## WOF<sub>3</sub> (P2<sub>1</sub>2<sub>1</sub>2<sub>1</sub>), 600 K
r2SCAN+U results
phonon frequency at 50% of cumulative κ<sub>lat</sub> (grain size 100 nm): 48 1/cm
phonon frequency at 90% of cumulative κ<sub>lat</sub> (grain size 100 nm): 784 1/cm

## CoPd<sub>3</sub>Ni<sub>4</sub> (I4/mmm), (100) facet, slab thickness = 3.7 Å
EAM (force field) results
surface energy: 1.74 J m⁻²

## SrNb<sub>2</sub>O<sub>3</sub>(PO<sub>4</sub>)<sub>2</sub> (R-3m), mobile holes (h⁺)
HSE06 with spin–orbit coupling results
S at carrier concentration 1e+18 cm⁻³ and T = 900 K: 820 uV/K
S at carrier concentration 1e+19 cm⁻³ and T = 900 K: 622 uV/K
S at carrier concentration 1e+20 cm⁻³ and T = 900 K: 424 uV/K
S at carrier concentration 1e+21 cm⁻³ and T = 900 K: 224 uV/K

## calcium superoxide (P2/m)
r2SCAN+rVV10 results
electron band mass: 23.00 m_0

## PbHg2STe2 (Imm2)
GW (G₀W₀@r2SCAN) results
calculated minimum direct band gap: 1.209 eV

## RbMgAuSe2 (Cmme)
r2SCAN+rVV10 results
electron DOS effective mass: 0.69 m_0
conduction band effective density of states N<sub>c</sub> at room temperature: 1.4e+19 cm^-3
energy separation between the two lowest conduction bands: 0.17 eV
hole effective mass: 0.71 m_0
m<sub>h</sub>* (DOS): 1.8 m_0
effective density of states in the valence band at room temperature: 6.3e+19 cm^-3

## RbAgNpBr6 (P-31c)
r2SCAN+rVV10 results
in-plane (ab) electron effective mass: 25 m_0
electron effective mass along c: 13 m_0

## In2CoNiSb2 (R3m), -0.5% biaxial strain in the (10-10) plane
N12 results
mean atomic volume: 19.0 A^3/atom

## Li<sub>2</sub>CdGeSe<sub>2</sub>Te<sub>2</sub> (Fmm2), biaxially strained by +1% in the (010) plane
r²SCAN results
elastic strain energy: 1.042 meV atom⁻¹
mean biaxial stress (tension positive): 0.597 GPa

## ZrNb<sub>3</sub>Al<sub>2</sub>C<sub>2</sub> (P3m1)
r²SCAN results
compression modulus: 171 GPa

## Pd<sub>2</sub>AuBi<sub>4</sub> (R-3m), P = 2 GPa
GGA-PBEsol results
DOS within ~0.2 eV of E<sub>F</sub>: 0.383 states/eV per atom

## LaCoC<sub>2</sub> (Cc), electrons in the conduction band
r2SCAN with spin–orbit coupling results
remark: The undoped crystal's own electrons and holes change the coefficient by 10 μV/K or more up to 10²⁰ per cm³ at 300 K, up to 10²¹ at 600 K and up to 10²¹ at 900 K, and the second set's often at heavier doping and lower temperature too. Those values hang on the gap, and on giving electrons and holes the same relaxation time. r2SCAN usually makes a gap too narrow. HSE06 gives these bands a gap of 0.31 eV
(S²σ/τ)_max at room temperature: 18 ×10¹⁰ W/(m K² s)
(S²σ/τ)_max at T = 600 K: 35 ×10¹⁰ W/(m K² s)
(S²σ/τ)_max at T = 900 K: 29 ×10¹⁰ W/(m K² s)

## Cs<sub>4</sub>LaAc<sub>3</sub>S<sub>8</sub> (R-3m)
r2SCAN+rVV10 results
m<sub>h</sub>* (ab plane): 1.8 m_0
hole effective mass along the c axis: 2.3 m_0

## molybdenum disilicide (110) [I4/mmm] on top of InGaP<sub>2</sub>(100) [P-4m2] [zincblende (110)]
r2SCAN+rVV10 with HSE06 band edges results
remark: this method failed a lab check: a barrier's change between two metals on one substrate
Schottky barrier height for electrons: 0.896 eV
Schottky barrier height for holes: 0.885 eV

## Ca4GeS5 (I4)
GGA-PBEsol results
ε<sub>s</sub>: 23.1

## LiCuHfBr<sub>6</sub> (R3)
HSE results
calculated E<sub>g</sub>: 3.07 eV